Simulation summary

r2SCAN+rVV10 gives melt-quenched amorphous Al<sub>0.67</sub>Hf<sub>0.24</sub>Ti<sub>0.09</sub>O<sub>1.67</sub> (remark: a learned potential made the glass) a density ρ of 5.200 g/cm3, a modulus of elasticity in tension of 161 GPa, an average cation coordination of 5.22, a bond length (mean) of 1.916 Å and a formation energy per atom of -3.36 eV per atom.
r²SCAN predicts that monoclinic ordered Sr<sub>0.4</sub>Ca<sub>0.6</sub>O in #11 has a density ρ of 4.13 g/cm3, a ΔE vs. competing phases of 27 meV atom⁻¹ and an atomisation energy per atom of 5.50 eV per atom.
r²SCAN predicts that orthorhombic CuV<sub>2</sub>O<sub>6</sub> in #60 has a density ρ of 4.89 g/cm3, a ΔE vs. competing phases of 34 meV atom⁻¹ and an atomisation energy per atom of 5.45 eV per atom.
r2SCAN+rVV10 predicts that melt-quenched amorphous In<sub>0.56</sub>Sn<sub>0.26</sub>Si<sub>0.18</sub>O<sub>1.72</sub> (remark: a learned potential made the glass) has a density ρ of 6.01 g/cm3.
r²SCAN gives RhCuAl6 in Fm-3m a density ρ of 4.707 g/cm3, a ⟨d<sub>NN</sub>⟩ of 2.736 Å, a cell parameter a of 7.738 Å and a Rh-site bond length averaged over the 12 nearest neighbours of 2.736 Å.
r²SCAN predicts that SrRuO4 in I41/a has a density ρ of 4.80 g/cm3, a ΔE vs. competing phases of -2 meV atom⁻¹ and an atomisation energy per atom of 5.05 eV per atom.
r2SCAN+rVV10 gives LaSnSbO6 in P312 a density ρ of 6.19 g/cm3 and an atomisation energy per atom of 5.48 eV per atom.
r2SCAN+rVV10 predicts that amorphous Al48La34Hf18 oxynitride with 48% N (remark: a learned potential made the glass) has a density ρ of 5.740 g/cm3, a modulus of elasticity in tension of 117.719 GPa, an average cation coordination of 5.129, a bond length (mean) of 2.202 Å and a formation energy per atom of -2.500 eV per atom.
r²SCAN gives Na2Zn9Al8 in R-3m a density ρ of 4.41 g/cm3, a ΔE vs. competing phases of 60 meV atom⁻¹, an atomisation energy per atom of 2.32 eV per atom and a density of states at the Fermi level of 0.32 per eV per atom.
r2SCAN+rVV10 predicts that orthorhombic ScSb<sub>3</sub>S<sub>6</sub> in #36 has a density ρ of 4.22 g/cm3, a ΔE vs. competing phases of 7 meV atom⁻¹ and an atomisation energy per atom of 3.89 eV per atom.
r²SCAN gives Hf3TaWSi3N in P-6c2 a density ρ of 12.28 g/cm3, a ΔE vs. competing phases of 13 meV atom⁻¹, an atomisation energy per atom of 6.97 eV per atom and a density of states at the Fermi level of 0.59 per eV per atom.
r²SCAN predicts that tetragonal Ca<sub>2</sub>MgPt<sub>4</sub>Ge<sub>3</sub> in #115 (remark: elastically unstable) has a density ρ of 9.70 g/cm3.